Computed values

When Pb2Ac2O7 (Fd-3m) is calculated with r2SCAN, the ΔH_f is -2.31 eV per atom. When TaTe2 (R-3m) is calculated with rVV10, the ΔH_f is -0.23 eV per atom.